r2SCAN+rVV10 run on Y2ThTe3 (Immm) finished: net magnetic moment = 0.00 μB/formula unit
DFT-r2SCAN run on Ni3MoTe4 (P-43m, No. 215) finished: net magnetic moment = 1.65 μB/formula unit
DFT-r2SCAN run on NaAcCu2Sb2 (P-3m1) finished: net magnetic moment = 0.00 μB/formula unit
DFT-r2SCAN run on PdAu7 (Fm-3m) finished: net magnetic moment = 0.00 μB/formula unit